crystal & symmetry & method & remark & result \\
\hline
SrMnZnSb$_{2}$ & Pnma & DFT-PBE & - & unit cell volume 537.6 Å³; number of formula units Z 4; volume per atom 26.88 Å³ \\
CuAgGa2Se4 & I-4 & PET-MAD-S 1.6+D3(BJ) (machine-learned potential) & - & unit cell volume 366.9 Å³; number of formula units Z 2; volume per atom 22.93 Å³ \\
CsUI$_{6}$ & R-3 & r2SCAN+U & - & cell volume (hexagonal axes) 1152 Å³; number of atoms in the cell 24 \\
Ta$_{2}$O$_{5}$ & Cmmm & DFT-PBE & - & cell volume V (14 atoms) 193.5 Å³; volume per atom 13.82 Å³ \\
Na$_{3}$Cr$_{4}$O$_{8}$ & Pmmn & PBE+U & - & cell volume 344.4 Å³; number of formula units Z 2 \\
SrCaSi & P4/nmm & SevenNet-l3i5 (machine-learned potential) & - & unit cell volume (6 atoms) 188.7 Å³ \\
OsB & P-6m2 & DFT-PBEsol & - & unit-cell volume (Z = 1) 20.42 Å³; volume per atom 10.21 Å³ \\
K$_{2}$SiP$_{2}$ & Ibam & r2SCAN+rVV10 & - & unit cell volume 532.6 Å³; number of atoms in the cell 20 \\
In$_{3}$Ga$_{2}$P$_{5}$ & I-4m2 & DFT-PBEsol & doubtful: it relaxed to a cell whose proportions differ from the given one's by over 8% & unit cell volume (20 atoms) 463.5 Å³ \\
CaLaSi$_{4}$ & I-4m2 & r2SCAN+rVV10 & - & conventional cell volume (12 atoms) 253.7 Å³ \\
Sr3Ga4 & Immm & DFT-PBEsol & - & unit cell volume 391.3 Å³; number of formula units Z 2 \\
HfTaN$_{3}$ & R-3 & DFT-r2SCAN & - & unit cell volume (hexagonal axes, Z = 6) 361.2 Å³ \\
Th6Pd16Al7 & Fm-3m & DFT-r2SCAN & - & volume of the unit cell 2126 Å³; number of formula units Z 4; volume per atom 18.33 Å³ \\
Ta$_{5}$W & C2/m & DFT (LDA) & - & cell volume (Z = 2) 202.1 Å³ \\
Nb3Sn & Pm-3m & DFT-PBE & - & unit cell volume (Z = 1) 76.09 Å³ \\
KRbCdSnCl6 & R3 & DFT-HSE06 & - & cell volume V (hexagonal axes) 914.6 Å³; number of atoms in the cell 30 \\